Computed values

## fcc niobium dihydride
DFT (r2SCAN) results
volume of the conventional unit cell: 93.96 Å³
number of atoms in the cell: 12

## PdPt4Zn (P-1)
DFT (r2SCAN) results
volume of the conventional unit cell: 179.2 Å³
number of atoms in the cell: 12
volume per atom: 14.93 Å³

## Ca2Au2Cu3 (C2/m)
DFT (r2SCAN) results
unit-cell volume: 264.0 Å³
number of atoms in the cell: 14

## chromium tetraphosphide (CrP4) (C2/c)
r²SCAN+rVV10 results
conventional cell volume (20 atoms): 307.2 Å³

## NaTe2IO8 (C2/c)
DFT (r2SCAN) results
cell volume (Z = 4): 649.4 Å³

## GaAl3Sb4 (P-43m)
r²SCAN+rVV10 results
unit cell volume: 232.2 Å³
number of formula units Z: 1

## BaSc2Se4 (Pnma)
r²SCAN+rVV10 results
unit-cell volume: 717.4 Å³
number of formula units Z: 4
volume per atom: 25.62 Å³

## GaSb3SeTe5 (Pm)
PBE+D3(BJ) results
unit-cell volume (Z = 1): 291.7 Å³

## ordered Sr0.5Ca0.5Ge2O5 (P1)
rigid-ion Morse (force field) results
remark: doubtful
unit cell volume: 193.9 Å³
number of atoms in the cell: 16

## Hf2CuAg (Cmm2)
PET-MAD-S 1.6 (machine-learned potential) results
unit cell volume (Z = 2): 144.4 Å³

## Co2SbAsSe2 (P21)
DFT (r2SCAN) results
volume of the unit cell: 203.1 Å³
number of formula units Z: 2

## Pt4AgTi4Cu (Pmm2)
EAM (force field) results
unit cell volume: 157.9 Å³
number of formula units Z: 1